At the r²SCAN+rVV10 level, orthorhombic LaGaO3 (110) with an antifluorite Li2O (111) overlayer shows a W_sep of 0.839 J/m^2, a minimum distance across the interface d_min of 1.91 Å and a potential step due to the interface dipole of -0.544 eV.

At the r²SCAN+rVV10 level, Ia-3d Gd3Ga5O12(110) on R-3m CsICl2(10-11) shows a W_sep of 1.14 J/m^2, a minimum distance across the interface d_min of 1.95 Å and a potential step due to the interface dipole of -1.36 eV.

According to r²SCAN+rVV10, cubic GaSb (110) with a cubic NiAl (110) overlayer (remark: this method failed a lab check: work of separation) has a W_sep of 1.39 J/m^2.

According to r²SCAN+rVV10, I41/a SrWO4(101) on R3m MoS2(0001) has a W_sep of 0.33 J/m^2, a minimum distance across the interface d_min of 2.85 Å and a potential step due to the interface dipole of -0.22 eV.

At the r²SCAN+rVV10 level, ZrN (110) covered by Au (111) shows a W_sep of 2.88 J/m^2, a metal–substrate work of adhesion W_a (not exceeding 2σ_metal) of 2.45 J/m^2, a Young contact angle θ_Y of 0 degrees and an interfacial separation of 2.30 Å.

At the r²SCAN+rVV10 level, rhombohedral Sb2Te3 (0001) with a hexagonal ZnS (0001)A [4H polytype] overlayer shows a W_sep of 0.33 J/m^2, a minimum distance across the interface d_min of 2.55 Å and a potential step due to the interface dipole of 0.23 eV.

According to r²SCAN+rVV10, tetragonal Ga2AsP (100) [zincblende (110)] with a hexagonal TaB2 (0001) overlayer (remark: this method failed a lab check: work of separation) has a W_sep of 3.30 J/m^2.

At the r²SCAN+rVV10 level, cubic V3Ge (100) with a hexagonal AuSn (10-11) overlayer shows a W_sep of 2.87 J/m^2, a minimum distance across the interface d_min of 2.58 Å and a contact potential difference of 0.884 eV.

At the r²SCAN+rVV10 level, orthorhombic Sc2Te3 (001) with a cubic HfRu (110) overlayer (remark: this method failed a lab check: work of separation) shows a W_sep of 1.80 J/m^2.

According to r²SCAN+rVV10, orthorhombic BaCl2 (001) with a hexagonal ZrB2 (10-11) overlayer (remark: this method failed a lab check: work of separation) has a W_sep of 0.732 J/m^2.

According to r²SCAN+rVV10, C-type Ho2O3 (110) with a cubic Si (110) overlayer has a W_sep of 2.00 J/m^2, a minimum distance across the interface d_min of 1.68 Å and a potential step due to the interface dipole of 2.87 eV.

According to r²SCAN+rVV10, cubic CaF2 (111) with an antifluorite Na2O (111) overlayer has a W_sep of 0.676 J/m^2, a minimum distance across the interface d_min of 2.55 Å and a potential step due to the interface dipole of -1.65 eV.

According to r²SCAN+rVV10, orthorhombic BaSiO3 (001) with an α-MoB (001) overlayer (remark: this method failed a lab check: work of separation) has a W_sep of 0.749 J/m^2.

According to r²SCAN+rVV10, loellingite FeAs2 (010) with a cubic GaAs (110) overlayer has a W_sep of 0.827 J/m^2, a minimum distance across the interface d_min of 2.43 Å and a potential step due to the interface dipole of -0.525 eV.

According to r²SCAN+rVV10, cubic PbTe (100) with a cubic TiN (100) overlayer (remark: this method failed a lab check: work of separation) has a W_sep of 0.66 J/m^2.

According to r²SCAN+rVV10, cubic PbTe (110) with a tetragonal SnO (001) overlayer has a W_sep of 0.33 J/m^2 and a minimum distance across the interface d_min of 3.43 Å.

At the r²SCAN+rVV10 level, rhombohedral Al2O3 (01-12) with an orthorhombic CsCuO (100) overlayer shows a W_sep of 0.914 J/m^2, a minimum distance across the interface d_min of 1.96 Å and a potential step due to the interface dipole of -2.87 eV.

At the r²SCAN+rVV10 level, tetragonal CdZnTe2 (001) [zincblende (100)] with an orthorhombic PtGe2 (101) overlayer (remark: this method failed a lab check: work of separation) shows a W_sep of 0.85 J/m^2.

According to r²SCAN+rVV10, cubic Pd3Sn (111) with a WC-type ZrTe (10-11) overlayer has a W_sep of 2.55 J/m^2, a minimum distance across the interface d_min of 2.71 Å and a contact potential difference of -1.48 eV.

At the r²SCAN+rVV10 level, fluorite ThO2 (111) with a fcc Au (111) overlayer (remark: this method failed a lab check: work of separation) shows a W_sep of 0.832 J/m^2.

At the r²SCAN+rVV10 level, I4/mmm WSi2(001) on Pa-3 MgSe2(100) (remark: this method failed a lab check: work of separation) shows a W_sep of 1.14 J/m^2.

According to r²SCAN+rVV10, P-3m1 MgCl2(0001) on I-42d CuGaS2(101) has a W_sep of 0.170 J/m^2, a minimum distance across the interface d_min of 3.37 Å and a potential step due to the interface dipole of -0.0738 eV.

At the r²SCAN+rVV10 level, cubic PbS (110) with a TiSi2-type RuAl2 (001) overlayer shows a W_sep of 1.41 J/m^2 and a minimum distance across the interface d_min of 2.37 Å.

At the r²SCAN+rVV10 level, trigonal CaMg2Bi2 (0001) with a rock-salt TbAs (100) overlayer (remark: this method failed a lab check: work of separation) shows a W_sep of 1.01 J/m^2.